Simulation summary

compound & space group & system & theory & first-shell Mn bond distance (max.) [Å] & volume change [%] \\
\hline
Mn4Cu3Al & Immm & at 3 GPa & r²SCAN & 2.838 & -1.405 \\